DFT results

DFT-r2SCAN gives Zn2Pt2SnO8 (P-1) (spin-unpolarized) a theoretical density of 8.16 g/cc and a cohesive energy (E_coh) of 4.28 eV/atom.
DFT-r2SCAN gives ScMgIn (P-62m) a theoretical density of 4.46 g/cc, an E_compound − E_competing phases of 20 meV atom⁻¹, a cohesive energy (E_coh) of 3.08 eV/atom and a Fermi-level density of states of 0.17 per eV per atom.